Simulation summary

compound & symmetry & case & method & remark & result \\
\hline
quadruple perovskite ErCu3Fe4O12(100) surface & - & a half layer of Fe termination above 2 O, from the bulk band edges & r2SCAN+U & 4f levels left out & E$_{vac}$ − E$_{VBM}$ 6.58 eV \\
orthorhombic NaAs & P2$_{1}$2$_{1}$2$_{1}$ & - & DFT (r2SCAN) & - & electron polaron coupling constant α 0.910; e⁻ polaron binding energy 15 meV; electron effective mass including polaronic renormalisation 0.41 m_0; valence-band Fröhlich constant 1.20; hole polaron binding energy 20 meV; polaron-renormalized hole effective mass 0.86 m_0 \\
monoclinic CrAlGa$_{2}$S$_{6}$ & C2/c & - & DFT (r2SCAN) & - & energy separation to the next valence band of the same spin 0.00 eV \\
hexagonal Al$_{6}$Ni$_{4}$La & P-6m2 & - & DFT (r2SCAN) & - & ρλ product along the least favorable axis 20.2 ×10⁻¹⁶ Ω m² \\
monoclinic ordered HfI$_{0.5}$Cl$_{0.5}$Br$_{2}$ & Pm & - & rVV10 & - & mean atomic volume 31.0 Å³/atom \\
Sr3PbPo3Te & Pm-3m & - & r2SCAN+rVV10 & - & ρ 6.65 g/cc; atomization energy per atom 3.80 eV atom⁻¹ \\
Ga$_{2}$O$_{3}$(100) (β-gallia structure)/Sn(100) interface & - & - & r2SCAN+rVV10 & - & separation between the metal and substrate slabs 3.10 angstrom \\
amorphous Ta78Hf22 oxide & - & - & r2SCAN with HSE06's shift & a learned potential made the glass & calculated E$_{Tauc}$ 4.79 eV; index of refraction (n) for 633 nm light 2.094 \\